Calculated properties

LDA run on orthorhombic B4PAs2Sb (Pmm2, orthorhombic) finished: lowest optical phonon at the zone centre (negative if imaginary) = 136.8 cm⁻¹